When MnAl2Te4 (#121) is calculated with r2SCAN+rVV10, the total spin moment is 0.00 μB/formula unit.
When CaSi4O9 (#4) is calculated with DFT (r2SCAN), the magnetic moment is 0.00 μB per formula unit.
When AsTeIO7 (Pc) is calculated with r2SCAN+D4, the net moment is 0.00 μB/formula unit.
We ran DFT-PBE on MnP-type FeP and found that its net moment per formula unit is 0.00 μB.
When TiPN3 (#4) is calculated with DFT (r2SCAN), the total spin moment is 0.00 μB per formula unit.
We ran MS1 on V2Fe3S4 (Cm) (remark: doubtful; another spin order may be lower) and found that its total magnetic moment per formula unit is 4.00 μB.
We ran DFT (r2SCAN) on Dy4Ni3Ir (Pmm2) (remark: 4f moments left out) and found that its magnetic moment is 0.00 μB/formula unit.
We ran optB88-vdW on SrMn2Te3 (#164) (remark: not the ground state) and found that its net magnetic moment per formula unit is 9.86 μB.